When a substitutional Li impurity at the Zn site (Li$_{Zn}$) in ZnCd$_{2}$MgO$_{4}$ (Imma) is calculated with hybrid DFT (HSE06) (remark: further charges may be stable), the (0/-) thermodynamic transition level above the valence band edge is 0.03 eV and the (0/-) thermodynamic transition level below the conduction band edge is 1.89 eV.
When ZnAuCa$_{3}$ (C2/m) is calculated with DFT (r2SCAN), the 3d-projected local density of states at the Fermi level per eV per calcium atom is 0.62, the 5d-projected local density of states at the Fermi level per eV per gold atom is 0.030 and the 3d-projected local density of states at the Fermi level per eV per zinc atom is 0.006.
We ran DFT (PBEsol) on TiWTa$_{2}$ (Fm-3m) and found that its lowest Γ-point phonon frequency excluding acoustic modes (imaginary reported as negative) is 123.5 cm^-1.
We ran DFT (r2SCAN) on Nb$_{4}$Ti$_{4}$Ba$_{3}$O$_{21}$ (C2/c) and found that its calculated direct gap E$_{g}$^dir is 2.53 eV.